Within r²SCAN+U, CrNb2O6 (space group P42/mnm) is found to have a phonon contribution to the entropy (T = 50 K) of 6.3 J/(mol K), a phonon contribution to the entropy (T = 100 K) of 30.6 J/(mol K), a phonon contribution to the entropy (T = 200 K) of 95.4 J/(mol K), a phonon contribution to the entropy (T = 298 K) of 155.7 J/(mol K), a phonon contribution to the entropy (T = 600 K) of 290.7 J/(mol K) and a phonon contribution to the entropy (T = 1000 K) of 399.6 J/(mol K). Within r²SCAN+rVV10, La2PtTe (space group P63/mmc) is found to have a hull distance of 45 meV atom⁻¹, a cohesive energy of 5.77 eV atom⁻¹, a Fermi-level density of states of 0.33 per eV per atom, a band-structure Sommerfeld coefficient γ_band of 3.12 mJ/(mol K²), a theoretical density of 8.07 g cm⁻³ and a formation energy E_f calculated with spin–orbit coupling (SOC) of -1.479 eV atom⁻¹.